DFT results

r2SCAN + SOC gives electrons as charge carriers in K4P2Zn [R-3m] a peak τ-scaled power factor σS²/τ at 300 K of 2.3 ×10¹⁰ W/(m K² s), a peak τ-scaled power factor σS²/τ at 600 K of 6.2 ×10¹⁰ W/(m K² s) and a peak τ-scaled power factor σS²/τ at 900 K of 16 ×10¹⁰ W/(m K² s).

r2SCAN + SOC predicts that electrons as charge carriers in AlCsH8N4 [P4/n] has a peak τ-scaled power factor σS²/τ at 300 K of 2.7 ×10¹⁰ W/(m K² s), a peak τ-scaled power factor σS²/τ at 600 K of 7.3 ×10¹⁰ W/(m K² s) and a peak τ-scaled power factor σS²/τ at 900 K of 13 ×10¹⁰ W/(m K² s).

r2SCAN + SOC predicts that electrons as charge carriers in Cu2S2SeSn [Cmc21] (remark: The undoped crystal's own electrons and holes change the coefficient by 10 μV/K or more up to 10¹⁸ per cm³ at 300 K, up to 10¹⁹ at 600 K and up to 10²⁰ at 900 K, and the second set's often at heavier doping and lower temperature too. Those values hang on the gap, and on giving electrons and holes the same relaxation time. r2SCAN usually makes a gap too narrow. HSE06 gives these bands a gap of 0.60 eV) has a peak τ-scaled power factor σS²/τ at 300 K of 11 ×10¹⁰ W/(m K² s), a peak τ-scaled power factor σS²/τ at 600 K of 26 ×10¹⁰ W/(m K² s) and a peak τ-scaled power factor σS²/τ at 900 K of 33 ×10¹⁰ W/(m K² s).

HSE06 + SOC gives electrons as charge carriers in Ag2GeSe4Sr [I222] a peak τ-scaled power factor σS²/τ at 300 K of 11 ×10¹⁰ W/(m K² s), a peak τ-scaled power factor σS²/τ at 600 K of 26 ×10¹⁰ W/(m K² s) and a peak τ-scaled power factor σS²/τ at 900 K of 39 ×10¹⁰ W/(m K² s).

r2SCAN + SOC predicts that electrons as charge carriers in hexagonal sodium phosphide [P63/mmc] has a peak τ-scaled power factor σS²/τ at 300 K of 1.5 ×10¹⁰ W/(m K² s), a peak τ-scaled power factor σS²/τ at 600 K of 4.1 ×10¹⁰ W/(m K² s) and a peak τ-scaled power factor σS²/τ at 900 K of 7.3 ×10¹⁰ W/(m K² s).

HSE06 + SOC predicts that electrons as charge carriers in zirconium triselenide [Cmcm] has a peak τ-scaled power factor σS²/τ at 300 K of 21 ×10¹⁰ W/(m K² s), a peak τ-scaled power factor σS²/τ at 600 K of 51 ×10¹⁰ W/(m K² s) and a peak τ-scaled power factor σS²/τ at 900 K of 100 ×10¹⁰ W/(m K² s).

r2SCAN + SOC gives electrons as charge carriers in LaO11Sr2Ta3 [Immm] a peak τ-scaled power factor σS²/τ at 300 K of 11 ×10¹⁰ W/(m K² s), a peak τ-scaled power factor σS²/τ at 600 K of 23 ×10¹⁰ W/(m K² s) and a peak τ-scaled power factor σS²/τ at 900 K of 35 ×10¹⁰ W/(m K² s).

r2SCAN + SOC gives electrons as charge carriers in LaMg2N4Nb [Pmn21] a highest power factor normalised by the relaxation time at 300 K with a Seebeck coefficient of magnitude no less than 100 microvolts per K of 3.6 ×10¹⁰ W/(m K² s) and a highest power factor normalised by the relaxation time at 600 K with a Seebeck coefficient of magnitude no less than 100 microvolts per K of 11 ×10¹⁰ W/(m K² s).

HSE06 + SOC gives hole transport in B-niobium(V) oxide [C2/c] a peak τ-scaled power factor σS²/τ at 300 K of 8.4 ×10¹⁰ W/(m K² s), a peak τ-scaled power factor σS²/τ at 600 K of 18 ×10¹⁰ W/(m K² s) and a peak τ-scaled power factor σS²/τ at 900 K of 27 ×10¹⁰ W/(m K² s).

r2SCAN + SOC gives electrons as charge carriers in Al2MgSe4 [R-3m] a peak τ-scaled power factor σS²/τ at 300 K of 24 ×10¹⁰ W/(m K² s), a peak τ-scaled power factor σS²/τ at 600 K of 68 ×10¹⁰ W/(m K² s) and a peak τ-scaled power factor σS²/τ at 900 K of 110 ×10¹⁰ W/(m K² s).

HSE06 + SOC predicts that hole transport in double perovskite LaMgNaO6W [C2/m] has a peak τ-scaled power factor σS²/τ at 300 K of 15 ×10¹⁰ W/(m K² s), a peak τ-scaled power factor σS²/τ at 600 K of 20 ×10¹⁰ W/(m K² s) and a peak τ-scaled power factor σS²/τ at 900 K of 24 ×10¹⁰ W/(m K² s).

HSE06 + SOC gives hole transport in As4Sr3 [Fdd2] a peak τ-scaled power factor σS²/τ at 300 K of 11 ×10¹⁰ W/(m K² s), a peak τ-scaled power factor σS²/τ at 600 K of 19 ×10¹⁰ W/(m K² s) and a peak τ-scaled power factor σS²/τ at 900 K of 27 ×10¹⁰ W/(m K² s).

HSE06 + SOC gives electrons as charge carriers in rhodium tribromide [C2/m] a peak τ-scaled power factor σS²/τ at 300 K of 18 ×10¹⁰ W/(m K² s), a peak τ-scaled power factor σS²/τ at 600 K of 35 ×10¹⁰ W/(m K² s) and a peak τ-scaled power factor σS²/τ at 900 K of 40 ×10¹⁰ W/(m K² s).

r2SCAN + SOC predicts that electrons as charge carriers in antimony triselenide [P21/m] (remark: The undoped crystal's own electrons and holes change the coefficient by 10 μV/K or more up to 10¹⁹ per cm³ at 600 K and up to 10¹⁹ at 900 K, and the second set's often at heavier doping and lower temperature too. Those values, of which some even have their sign reversed, hang on the gap, and on giving electrons and holes the same relaxation time. r2SCAN usually makes a gap too narrow. HSE06 gives these bands a gap of 0.42 eV) has a highest power factor normalised by the relaxation time at 300 K with a Seebeck coefficient of magnitude no less than 100 microvolts per K of 1.9 ×10¹⁰ W/(m K² s).

HSE06 + SOC gives electrons as charge carriers in F3ISn2 [Cmcm] a highest power factor normalised by the relaxation time at 300 K with a Seebeck coefficient of magnitude no less than 100 microvolts per K of 18 ×10¹⁰ W/(m K² s).

HSE06 + SOC predicts that hole transport in aluminium vanadate [I-4] has a peak τ-scaled power factor σS²/τ at 300 K of 37 ×10¹⁰ W/(m K² s), a peak τ-scaled power factor σS²/τ at 600 K of 58 ×10¹⁰ W/(m K² s) and a peak τ-scaled power factor σS²/τ at 900 K of 69 ×10¹⁰ W/(m K² s).